Computed values

Calculations on K3BiS3 [P213] with r2SCAN+rVV10 (remark: without LO-TO splitting) yield a highest optical phonon frequency at Γ of 317 cm-1.
Calculations on the (112) surface of HoFeAl5 [P4/mmm] with r²SCAN yield a work function of 4.24 eV.
Calculations on PtVO4 [I41md] with r²SCAN yield an ab-plane effective electron mass of 2.4 m₀ and an electron effective mass me* along the c direction of 7.8 m₀.
Calculations on the (110) face of CuNiScMg [F-43m, #216] (8.8 Å thick film) with HSEsol yield a work function of 3.63 eV.
With r2SCAN+rVV10, we obtain for C10H18AuClCuN4O4 [C222_1, #20] a ⟨q_Bader⟩(Cl) of 3.29 e.
Calculations on YNiAuZn [R3m] (+2.25% biaxial strain in the (0001) plane) with HSE yield a lowest optical phonon frequency at Γ (imaginary shown as negative) of 84.49 cm-1.
With HSE12s, we obtain for GaZnCo6Si4 [P6/mmm, #191] an electronic density of states near the Fermi level (within about 0.4 eV) of 0.340 states/eV per atom, an electron spin polarization in an energy window around EF of -21.40 % and a maximum local spin moment of 1.856 μB.
With r2SCAN+rVV10, we obtain for LaBa4Se5 [I4/mmm, #139] an interband contribution to ε2 at 0.5 eV of 8.4, an interband contribution to ε2 at 0.75 eV of 1.3, an interband contribution to ε2 at 1 eV of 1.2, an interband contribution to ε2 at 1.25 eV of 2.1, an interband contribution to ε2 at 1.5 eV of 0.83 and an interband contribution to ε2 at 2 eV of 0.37.
Calculations on CaLa2FeO6 [C2/m] with r2SCAN+U yield a stiffness matrix element C44 of 80.2 GPa, a stiffness matrix element C55 of 58.0 GPa, a stiffness matrix element C66 of 17.2 GPa, a stiffness matrix element C15 of -21.1 GPa, a stiffness matrix element C25 of -14.7 GPa and a stiffness matrix element C35 of -29.8 GPa.
Calculations on La8CoRuRh2 [P2/m] with r²SCAN yield an average Bader volume per La atom of 31.2 Å³, an average Bader volume per Co atom of 29.1 Å³, an average Bader volume per Ru atom of 35.8 Å³ and an average Bader volume per Rh atom of 35.2 Å³.
With r²SCAN, we obtain for GaRuCoHf [F-43m, #216] a dip position in the reflection spectrum of 530 nm and a reflectance R(λ_dip) of 44 %.
With r²SCAN, we obtain for Na2MgPt2O6 [C2/m] an electron effective mass at 15° from [10−1] of 1.5 m₀, an electron effective mass along the b axis of 1.5 m₀ and an electron effective mass at 11° from [101] of 3.6 m₀.
Calculations on monoclinic La2Si2O7(001) deposited on monoclinic CaGa4O7(100) with r2SCAN+rVV10 with HSE06 band edges yield a valence band step from CaGa4O7 to La2Si2O7 of 0.62 eV and a conduction band step from CaGa4O7 to La2Si2O7 of 3.08 eV.
With r²SCAN, we obtain for SnGaKSeS3 [P1, #1] a lowest optical phonon frequency at Γ (imaginary shown as negative) of 61.32 cm-1.
With MACE-MPA-0+D3(BJ) (machine-learned potential), we obtain for As substituting for S (next to 1 Hg and 3 Zn) in Cd2HgZn3S6 [P3m1] (1 in 18) a substitution energy of 1.66 eV.
With GGA-PBEsol, we obtain for Zn2PbSe2Te [P3m1, #156] (remark: doubtful: the gap is so narrow that the bands may be inverted) an orientationally averaged effective hole mass (harmonic average) of 0.428 m₀.
Calculations on the 193Ir Mössbauer spectrum of BaPdIrO6 [P312] with r²SCAN yield an Ir isomer shift δ (vs. Ir metal) of 0.84 mm/s.
Calculations on VNpBaO6 [P312, #149] with r²SCAN yield a magnitude of the Np spin magnetic moment with spin-orbit coupling of 1.10 μB, a magnitude of the V spin magnetic moment with spin-orbit coupling of 0.69 μB and a total spin moment M_spin with spin–orbit coupling (SOC) of 1.92 μB per formula unit.
Calculations on C5H9EuN2O8 [C2221] with r2SCAN+rVV10 yield a Eu 4f orbital occupancy per atom of 6.2, a centroid of the occupied Eu 4f PDOS (E_VBM = 0) of -0.70 eV, a C 2p orbital occupancy per atom of 2.0, a centroid of the occupied C 2p PDOS (E_VBM = 0) of -5.82 eV, an O 2p orbital occupancy per atom of 4.7 and a centroid of the occupied O 2p PDOS (E_VBM = 0) of -2.86 eV.
Calculations on ScPSe3S [P-1, #2] with r2SCAN+rVV10 yield a shear modulus of 14.1 GPa, an E of 34.6 GPa, a Poisson's ratio of 0.23, a calculated density of 3.86 g/cm^3, a bulk modulus (K) of 18.2 GPa and an elastic anisotropy index Aᵁ of 3.1.
Calculations on Al3Cu2NiTi2Hf [Amm2, #38] with r²SCAN yield a volume per atom of 14.9 Å³ per atom.
With r²SCAN, we obtain for CrB-type ZrSi a calculated density of 5.62 g/cm^3, a formation energy ΔEcp relative to the most competing phases of -103 meV/atom, an E_coh per atom of 6.15 eV/atom and a total density of states (TDOS) at EF of 0.24 per eV per atom. Experimentally, ZrSi (Pnma) has a density of 5.6 g/cm³.
Calculations on GaCuBa [P-1, #2] with r2SCAN+rVV10 yield a volume per atom of 29.3 Å³ per atom.
With r²SCAN, we obtain for Ag12Ca [I4/mmm, #139] a volume-specific absorption cross-section σ_abs/V of a small sphere in H₂O (400–700 nm) of 52 μm²/μm³ and a volume-specific absorption cross-section σ_abs/V of a small sphere in H₂O (700–1350 nm) of 1.3 μm²/μm³.